DFT results

r²SCAN+rVV10 run on C8H18BrLiN2O4 (Fdd2) finished: vibrational entropy S_vib at T = 50 K = 51 J/(mol K), vibrational entropy S_vib at T = 100 K = 133 J/(mol K), vibrational entropy S_vib at T = 200 K = 269 J/(mol K), vibrational entropy S_vib at T = 298 K = 377 J/(mol K), vibrational entropy S_vib at T = 600 K = 656 J/(mol K), vibrational entropy S_vib at T = 1000 K = 949 J/(mol K)
DFT (r2SCAN) run on monoclinic SrWN3 (No. 12) finished: vibrational entropy S_vib at T = 50 K = 9.0 J/(mol K), vibrational entropy S_vib at T = 100 K = 31.5 J/(mol K), vibrational entropy S_vib at T = 200 K = 73.0 J/(mol K), vibrational entropy S_vib at T = 298 K = 106.5 J/(mol K), vibrational entropy S_vib at T = 600 K = 179.5 J/(mol K), vibrational entropy S_vib at T = 1000 K = 239.5 J/(mol K)
r²SCAN+U run on MoO2Te (P-1) finished: vibrational entropy S_vib at T = 50 K = 10.0 J/(mol K), vibrational entropy S_vib at T = 100 K = 30.8 J/(mol K), vibrational entropy S_vib at T = 200 K = 69.6 J/(mol K), vibrational entropy S_vib at T = 298 K = 100.4 J/(mol K), vibrational entropy S_vib at T = 600 K = 163.6 J/(mol K), vibrational entropy S_vib at T = 1000 K = 213.2 J/(mol K)
r²SCAN+U run on triclinic CaFeP2O7 (No. 2) finished: vibrational entropy S_vib at T = 50 K = 12 J/(mol K), vibrational entropy S_vib at T = 100 K = 46 J/(mol K), vibrational entropy S_vib at T = 200 K = 121 J/(mol K), vibrational entropy S_vib at T = 298 K = 186 J/(mol K), vibrational entropy S_vib at T = 600 K = 334 J/(mol K), vibrational entropy S_vib at T = 1000 K = 462 J/(mol K)
r²SCAN+rVV10 run on orthorhombic CsLa2CuTeS3 (No. 63) finished: vibrational entropy S_vib at T = 50 K = 52.0 J/(mol K), vibrational entropy S_vib at T = 100 K = 129.6 J/(mol K), vibrational entropy S_vib at T = 200 K = 242.4 J/(mol K), vibrational entropy S_vib at T = 298 K = 316.8 J/(mol K), vibrational entropy S_vib at T = 600 K = 452.8 J/(mol K), vibrational entropy S_vib at T = 1000 K = 553.6 J/(mol K)
DFT (r2SCAN) run on tetragonal SnGeO4 (No. 109) finished: vibrational entropy S_vib at T = 50 K = 3.6 J/(mol K), vibrational entropy S_vib at T = 100 K = 18.6 J/(mol K), vibrational entropy S_vib at T = 200 K = 58.8 J/(mol K), vibrational entropy S_vib at T = 298 K = 96.6 J/(mol K), vibrational entropy S_vib at T = 600 K = 182.4 J/(mol K), vibrational entropy S_vib at T = 1000 K = 254.4 J/(mol K)
DFT (r2SCAN) run on monoclinic Li4RhSbO6 (No. 5) finished: vibrational entropy S_vib at T = 50 K = 7 J/(mol K), vibrational entropy S_vib at T = 100 K = 35 J/(mol K), vibrational entropy S_vib at T = 200 K = 119 J/(mol K), vibrational entropy S_vib at T = 298 K = 198 J/(mol K), vibrational entropy S_vib at T = 600 K = 378 J/(mol K), vibrational entropy S_vib at T = 1000 K = 523 J/(mol K)
DFT (r2SCAN) run on orthorhombic NaCu2O2 (No. 62) finished: vibrational entropy S_vib at T = 50 K = 8.5 J/(mol K), vibrational entropy S_vib at T = 100 K = 32.5 J/(mol K), vibrational entropy S_vib at T = 200 K = 79.5 J/(mol K), vibrational entropy S_vib at T = 298 K = 117.5 J/(mol K), vibrational entropy S_vib at T = 600 K = 196.0 J/(mol K), vibrational entropy S_vib at T = 1000 K = 257.5 J/(mol K)
DFT (r2SCAN) run on CeHf7O16 (P-1) finished: vibrational entropy S_vib at T = 50 K = 29 J/(mol K), vibrational entropy S_vib at T = 100 K = 115 J/(mol K), vibrational entropy S_vib at T = 200 K = 305 J/(mol K), vibrational entropy S_vib at T = 298 K = 468 J/(mol K), vibrational entropy S_vib at T = 600 K = 828 J/(mol K), vibrational entropy S_vib at T = 1000 K = 1121 J/(mol K)
r²SCAN+U run on monoclinic chromium(II) fluoride (CrF2) (No. 14) finished: vibrational entropy S_vib at T = 50 K = 6.3 J/(mol K), vibrational entropy S_vib at T = 100 K = 21.9 J/(mol K), vibrational entropy S_vib at T = 200 K = 52.2 J/(mol K), vibrational entropy S_vib at T = 298 K = 75.6 J/(mol K), vibrational entropy S_vib at T = 600 K = 123.6 J/(mol K), vibrational entropy S_vib at T = 1000 K = 160.8 J/(mol K); vs experimental value: standard entropy 86.7 J/(mol K) (298 K)
r²SCAN+rVV10 run on orthorhombic K2NaGaP2 (No. 72) finished: vibrational entropy S_vib at T = 50 K = 20.4 J/(mol K), vibrational entropy S_vib at T = 100 K = 68.4 J/(mol K), vibrational entropy S_vib at T = 200 K = 147.6 J/(mol K), vibrational entropy S_vib at T = 298 K = 201.6 J/(mol K), vibrational entropy S_vib at T = 600 K = 303.0 J/(mol K), vibrational entropy S_vib at T = 1000 K = 378.6 J/(mol K)
DFT (r2SCAN) run on Ba2B2O5 (P-1) finished: vibrational entropy S_vib at T = 50 K = 25.2 J/(mol K), vibrational entropy S_vib at T = 100 K = 70.2 J/(mol K), vibrational entropy S_vib at T = 200 K = 144.0 J/(mol K), vibrational entropy S_vib at T = 298 K = 199.8 J/(mol K), vibrational entropy S_vib at T = 600 K = 321.3 J/(mol K), vibrational entropy S_vib at T = 1000 K = 424.8 J/(mol K)
DFT (r2SCAN) run on Li6Sr3Nb2O11 (Pmma) finished: vibrational entropy S_vib at T = 50 K = 20 J/(mol K), vibrational entropy S_vib at T = 100 K = 88 J/(mol K), vibrational entropy S_vib at T = 200 K = 257 J/(mol K), vibrational entropy S_vib at T = 298 K = 409 J/(mol K), vibrational entropy S_vib at T = 600 K = 741 J/(mol K), vibrational entropy S_vib at T = 1000 K = 1010 J/(mol K)
r²SCAN+U run on triclinic MgMn2GaO6 (No. 1) finished: vibrational entropy S_vib at T = 50 K = 4 J/(mol K), vibrational entropy S_vib at T = 100 K = 24 J/(mol K), vibrational entropy S_vib at T = 200 K = 89 J/(mol K), vibrational entropy S_vib at T = 298 K = 153 J/(mol K), vibrational entropy S_vib at T = 600 K = 301 J/(mol K), vibrational entropy S_vib at T = 1000 K = 421 J/(mol K)
DFT (r2SCAN) run on gallium arsenide (GaAs) finished: vibrational entropy S_vib at T = 50 K = 6.8 J/(mol K), vibrational entropy S_vib at T = 100 K = 21.2 J/(mol K), vibrational entropy S_vib at T = 200 K = 46.6 J/(mol K), vibrational entropy S_vib at T = 298 K = 64.4 J/(mol K), vibrational entropy S_vib at T = 600 K = 97.8 J/(mol K), vibrational entropy S_vib at T = 1000 K = 123.0 J/(mol K); vs experimental value: standard entropy 64.2 J/(mol K) (298 K)
DFT (r2SCAN) run on rhombohedral InRhF6 (No. 148) finished: vibrational entropy S_vib at T = 50 K = 14.4 J/(mol K), vibrational entropy S_vib at T = 100 K = 52.0 J/(mol K), vibrational entropy S_vib at T = 200 K = 126.4 J/(mol K), vibrational entropy S_vib at T = 298 K = 186.4 J/(mol K), vibrational entropy S_vib at T = 600 K = 311.2 J/(mol K), vibrational entropy S_vib at T = 1000 K = 409.6 J/(mol K)
DFT (r2SCAN) run on rhombohedral Ba4Ir3NbO12 (No. 166) finished: vibrational entropy S_vib at T = 50 K = 44 J/(mol K), vibrational entropy S_vib at T = 100 K = 142 J/(mol K), vibrational entropy S_vib at T = 200 K = 326 J/(mol K), vibrational entropy S_vib at T = 298 K = 472 J/(mol K), vibrational entropy S_vib at T = 600 K = 780 J/(mol K), vibrational entropy S_vib at T = 1000 K = 1024 J/(mol K)
DFT (r2SCAN) run on orthorhombic Cd2OS (No. 36) finished: vibrational entropy S_vib at T = 50 K = 21.6 J/(mol K), vibrational entropy S_vib at T = 100 K = 52.4 J/(mol K), vibrational entropy S_vib at T = 200 K = 100.4 J/(mol K), vibrational entropy S_vib at T = 298 K = 134.4 J/(mol K), vibrational entropy S_vib at T = 600 K = 200.4 J/(mol K), vibrational entropy S_vib at T = 1000 K = 250.4 J/(mol K)
DFT (r2SCAN) run on monoclinic HgCd4O5 (No. 12) finished: vibrational entropy S_vib at T = 50 K = 32 J/(mol K), vibrational entropy S_vib at T = 100 K = 99 J/(mol K), vibrational entropy S_vib at T = 200 K = 216 J/(mol K), vibrational entropy S_vib at T = 298 K = 301 J/(mol K), vibrational entropy S_vib at T = 600 K = 466 J/(mol K), vibrational entropy S_vib at T = 1000 K = 591 J/(mol K)
r²SCAN+rVV10 run on orthorhombic Ta2Sb2S7 (No. 44) finished: vibrational entropy S_vib at T = 50 K = 38 J/(mol K), vibrational entropy S_vib at T = 100 K = 107 J/(mol K), vibrational entropy S_vib at T = 200 K = 231 J/(mol K), vibrational entropy S_vib at T = 298 K = 324 J/(mol K), vibrational entropy S_vib at T = 600 K = 505 J/(mol K), vibrational entropy S_vib at T = 1000 K = 642 J/(mol K)
DFT (r2SCAN) run on hexagonal nickel selenide (NiSe) (No. 194) finished: vibrational entropy S_vib at T = 50 K = 5.6 J/(mol K), vibrational entropy S_vib at T = 100 K = 22.2 J/(mol K), vibrational entropy S_vib at T = 200 K = 50.0 J/(mol K), vibrational entropy S_vib at T = 298 K = 68.4 J/(mol K), vibrational entropy S_vib at T = 600 K = 102.4 J/(mol K), vibrational entropy S_vib at T = 1000 K = 127.6 J/(mol K); vs experimental value: NiSe (phase not stated): standard entropy 75.2 J/(mol K) (298 K)
r²SCAN+rVV10 run on orthorhombic Ca2MgSbAs (No. 36) finished: vibrational entropy S_vib at T = 50 K = 18.0 J/(mol K), vibrational entropy S_vib at T = 100 K = 59.5 J/(mol K), vibrational entropy S_vib at T = 200 K = 127.0 J/(mol K), vibrational entropy S_vib at T = 298 K = 172.5 J/(mol K), vibrational entropy S_vib at T = 600 K = 257.5 J/(mol K), vibrational entropy S_vib at T = 1000 K = 320.5 J/(mol K)
r²SCAN+U+rVV10 run on triclinic Ge2WF8 (No. 2) finished: vibrational entropy S_vib at T = 50 K = 51 J/(mol K), vibrational entropy S_vib at T = 100 K = 119 J/(mol K), vibrational entropy S_vib at T = 200 K = 236 J/(mol K), vibrational entropy S_vib at T = 298 K = 324 J/(mol K), vibrational entropy S_vib at T = 600 K = 499 J/(mol K), vibrational entropy S_vib at T = 1000 K = 636 J/(mol K)
DFT (r2SCAN) run on SrEr2O4 (Pnma) finished: vibrational entropy S_vib at T = 50 K = 12.6 J/(mol K), vibrational entropy S_vib at T = 100 K = 46.2 J/(mol K), vibrational entropy S_vib at T = 200 K = 112.7 J/(mol K), vibrational entropy S_vib at T = 298 K = 166.6 J/(mol K), vibrational entropy S_vib at T = 600 K = 277.2 J/(mol K), vibrational entropy S_vib at T = 1000 K = 364.0 J/(mol K)